First-principles data

Task: estimate the PBEsol+DMFT result for TiScO (P4/nmm, tetragonal).
Answer: Sommerfeld coefficient γ 5.820 mJ/(mol K²)

Q: What does PBEsol+DMFT give for Cr3B4 (Immm, orthorhombic)?
A: The Sommerfeld coefficient γ is 14.798 mJ/(mol K²).

Task: estimate the PBEsol+DMFT result for TaTi3N (Pm-3m, cubic).
Answer: Sommerfeld coefficient γ 7.360 mJ/(mol K²)

Task: estimate the PBEsol+DMFT result for NiYGe (P6_3/mmc, hexagonal).
Answer: Sommerfeld coefficient γ 6.120 mJ/(mol K²)

Task: estimate the PBEsol+DMFT result for Co5Ru3 (Pmm2, orthorhombic).
Answer: Sommerfeld coefficient γ 65.400 mJ/(mol K²)

Task: estimate the PBEsol+DMFT result for Co2Ta (Fd-3m, cubic) ((001) in-plane biaxial strain of -0.75%).
Answer: Sommerfeld coefficient γ 17.133 mJ/(mol K²)

Q: What does PBEsol+DMFT give for the (11-20) surface of V4InC2Sb (P-6m2) (4.6 Å film)?
A: The Sommerfeld coefficient γ is 15.440 mJ/(mol K²).

Task: estimate the PBEsol+DMFT result for ordered W0.5Mo0.5Al5 (P312, trigonal).
Answer: Sommerfeld coefficient γ 2.448 mJ/(mol K²)